According to r2SCAN, intermetallic CaAgZn11 (space group C2/m) has an EFG tensor eigenvalue Vzz for Ca of -0.48 ×10²¹ V/m², an EFG asymmetry parameter η at the Ca site of 0.70, a modulus of the calcium nuclear quadrupole coupling e²Qq/h of 0.471 MHz, a highest Ca NQR frequency of 0.096 MHz, an EFG tensor eigenvalue Vzz for Ag of -1.46 ×10²¹ V/m² and an EFG asymmetry parameter η at the Ag site of 0.04.